VO(SeO3) (P2_1/c, monoclinic) | r²SCAN | net magnetic moment per formula unit: 0.00 μB
Li2VB4 (R-3m, rhombohedral) | r²SCAN | net moment per formula unit: 0.00 μB
Ba8Ge7SiO24 (P1, triclinic) | HSE06 | magnetic moment: 0.00 μB per formula unit
SrCa3ZnSi7 (P-6m2, hexagonal) | r²SCAN | net magnetic moment per formula unit: 0.00 μB
AgCuP2S2 (P3_1, trigonal) | r²SCAN | net magnetic moment: 0.00 μB/formula unit
Mn5Co2Al (P4/nmm) | r²SCAN | total spin moment: 3.62 μB/formula unit
Ba2Sr6Ti5Re3O24 (Cmm2, orthorhombic) | r2SCAN+U (remark: the magnetic order is undecided) | magnetic moment per formula unit: 2.81 μB
Sc2Nb3Si3 (Amm2, orthorhombic) | r2SCAN+rVV10 | net magnetic moment: 0.00 μB per formula unit
NaPt2Be2 (I4/mmm, tetragonal) | LDA | total magnetic moment: 0.00 μB/formula unit
SnBr2 (P4322) | r2SCAN+rVV10 | magnetic moment: 0.00 μB per formula unit
Th3IrPt2Ga3 (P-62m, hexagonal) | r²SCAN | magnetic moment per formula unit: 0.00 μB
Sr2TiMnO6 (P4/mmm, tetragonal) | AM05 (remark: not the ground state) | magnetic moment: 3.00 μB/formula unit
Ni2IrSi (Imma, orthorhombic) | r²SCAN | total magnetic moment per formula unit: 0.83 μB
EuSe2 (I4/mcm, tetragonal) | LAK | magnetic moment: 7.00 μB per formula unit
Ni29Ir2O32 (C2/m, monoclinic) | r2SCAN+U | net magnetic moment: 6.00 μB/formula unit
ScIn8(AsF6)7F6 (R-3) | r²SCAN | magnetic moment: 0.00 μB/formula unit